Computed values

Crystal  Space group  System  Functional  Result
2H-tungsten(IV) selenide  P6<sub>3</sub>/mmc  shear strain of +4.5% between the [11-20] and [0001] directions  r2SCAN+D3(BJ)  strain energy E<sub>s</sub> 2.107 meV/atom; τ 0.688 GPa
LaAuSe2  C2/m  -2% biaxial strain in the (001) plane  rMS-RPBEl  strain energy E<sub>s</sub> 4.079 meV/atom; average in-plane normal stress (+ tensile, − compressive) -0.991 GPa